{"compound": "TlMnSbI6", "space_group": "P312", "method": "r2SCAN+U+rVV10", "splitting between the top valence band and the next same-spin band [eV]": 0.00}
{"compound": "CuTeF6", "space_group": "P-1", "method": "r2SCAN meta-GGA", "splitting between the top valence band and the next same-spin band [eV]": 0.45}
{"compound": "LiBa2CoH6", "space_group": "P-3m1", "method": "r2SCAN meta-GGA", "splitting between the top valence band and the next same-spin band [eV]": 0.80}
{"compound": "CaPdVO5", "space_group": "P-1", "method": "r2SCAN meta-GGA", "splitting between the top valence band and the next same-spin band [eV]": 0.02}
{"compound": "KZnFeF6", "space_group": "Imma", "method": "r2SCAN+U", "splitting between the top valence band and the next same-spin band [eV]": 0.69}
{"compound": "Fe6O5F7", "space_group": "P1", "method": "r2SCAN+U", "splitting between the top valence band and the next same-spin band [eV]": 0.88, "separation of the valence-band edges of the two spin channels [eV]": 1.10}
{"compound": "C20H12MnN2O4", "space_group": "C2/c", "method": "r2SCAN+rVV10", "splitting between the top valence band and the next same-spin band [eV]": 0.23}
{"compound": "Be2MnBr6", "space_group": "Ibam", "method": "r2SCAN+U+rVV10", "splitting between the top valence band and the next same-spin band [eV]": 0.00}
{"compound": "Li4GeIrO6", "space_group": "C2", "method": "r2SCAN meta-GGA", "splitting between the top valence band and the next same-spin band [eV]": 0.23}
{"compound": "FrCmO2", "space_group": "P6_3/mmc", "method": "r2SCAN meta-GGA", "splitting between the top valence band and the next same-spin band [eV]": 0.00}